When HfTaC<sub>2</sub> (space group R-3m) (start: PBEsol) is calculated with G₀W₀@PBEsol, the lifetime of electrons at 2 eV by G0W0 from PBEsol is 10.5 fs, the inelastic mean free path of electrons at 2 eV by G0W0 from PBEsol is 8.1 nm, the lifetime of holes at 2 eV by G0W0 from PBEsol is 15.3 fs, the inelastic mean free path of holes at 2 eV by G0W0 from PBEsol is 11.2 nm and the inelastic mean free path of electrons at 5 eV by G0W0 from PBEsol is 1.9 nm.